{"compound": "quadruple perovskite Cs4Bi2CdCl12", "method": "r2SCAN+rVV10", "volume of the unit cell (hexagonal axes) [Å³]": 1814, "number of atoms in the cell": 57}
{"compound": "GaVC2", "space_group": "P63mc, No. 186", "method": "DFT-PBEsol", "volume of the unit cell (Z = 2) [Å³]": 95.52, "volume per atom [Å³]": 11.94}
{"compound": "RbKC2O2", "space_group": "Cmcm, No. 63", "method": "DFT-PBEsol", "volume of the unit cell [Å³]": 412.7, "number of formula units Z": 4}
{"compound": "VCuPd2", "space_group": "P4/mmm, No. 123", "method": "DFT-r2SCAN", "volume of the unit cell [Å³]": 54.30, "number of atoms in the cell": 4}
{"compound": "NaBH4", "space_group": "P42/nmc, No. 137", "method": "rev-vdW-DF2", "volume of the unit cell [Å³]": 107.6, "number of atoms in the cell": 12}
{"compound": "NbB2", "space_group": "Cmmm, No. 65", "method": "DFT-PBEsol", "volume of the unit cell (6 atoms) [Å³]": 54.45}
{"compound": "SrIr2As2", "space_group": "I4/mmm, No. 139", "method": "SevenNet-0 (machine-learned potential)", "volume of the unit cell [Å³]": 210.0, "number of formula units Z": 2}
{"compound": "Cd2SSe", "space_group": "P-4m2", "method": "DFT-PBEsol", "volume of the unit cell [Å³]": 105.9, "number of formula units Z": 1}
{"compound": "Al3TaMo4O20", "space_group": "P-1, No. 2", "method": "r2SCAN+U", "volume of the unit cell [Å³]": 394.2, "number of formula units Z": 1, "volume per atom [Å³]": 14.08}
{"compound": "zincblende ZnS", "method": "PET-MAD-S 1.6 (machine-learned potential)", "volume of the unit cell [Å³]": 156.6, "number of formula units Z": 4}
{"compound": "SrW2O6", "space_group": "C2/m", "method": "DFT-HSE06", "volume of the unit cell (Z = 2) [Å³]": 251.7, "volume per atom [Å³]": 13.99}
{"compound": "Sb2AsS2", "space_group": "C2/m", "method": "HSE06+D3", "volume of the unit cell (20 atoms) [Å³]": 481.0}
{"compound": "CrRhAs", "space_group": "P-62m, No. 189", "method": "DFT-PBEsol", "remark": "not the ground state", "volume of the unit cell [Å³]": 129.8, "number of atoms in the cell": 9}
{"compound": "Re", "space_group": "Fm-3m", "method": "DFT (LDA)", "volume of the unit cell (4 atoms) [Å³]": 57.54}
{"compound": "Sn2SeTe", "space_group": "Pmmn, No. 59", "method": "DFT-PBEsol", "volume of the unit cell [Å³]": 229.4, "number of formula units Z": 2}
{"compound": "Na2TiTeO6", "space_group": "R3", "method": "DFT-HSE06", "volume of the unit cell (hexagonal axes, Z = 3) [Å³]": 373.0}
{"compound": "BeAg2SiTe4", "space_group": "I-4", "method": "LAK", "volume of the unit cell [Å³]": 476.2, "number of formula units Z": 2, "volume per atom [Å³]": 29.76}
{"compound": "WMo2Mn", "space_group": "Imm2", "method": "optPBE-vdW", "volume of the unit cell [Å³]": 118.3, "number of formula units Z": 2, "volume per atom [Å³]": 14.78}
{"compound": "La2PtGa3", "space_group": "Imm2, No. 44", "method": "DFT-r2SCAN", "volume of the unit cell [Å³]": 282.9, "number of atoms in the cell": 12, "volume per atom [Å³]": 23.57}
{"compound": "BaCaNi2Si2", "space_group": "P4mm, No. 99", "method": "HISS+SOC", "volume of the unit cell [Å³]": 140.5, "number of formula units Z": 1, "volume per atom [Å³]": 23.41}
{"compound": "CsInI3", "space_group": "R-3, No. 148", "method": "DFT-r2SCAN", "volume of the unit cell (hexagonal axes) [Å³]": 1370, "number of formula units Z": 6, "volume per atom [Å³]": 45.68}
{"compound": "HfPt2Zn", "space_group": "P4/mmm, No. 123", "method": "PET-MAD-S 1.6 (machine-learned potential)", "volume of the unit cell [Å³]": 64.04, "number of formula units Z": 1}
{"compound": "GaAlP2", "space_group": "P3m1", "method": "DFT-PBEsol", "volume of the unit cell [Å³]": 243.5, "number of formula units Z": 3}
{"compound": "HfSn3S6Se2", "space_group": "C2/m, No. 12", "method": "DFT-PBEsol", "volume of the unit cell (24 atoms) [Å³]": 570.8, "volume per atom [Å³]": 23.78}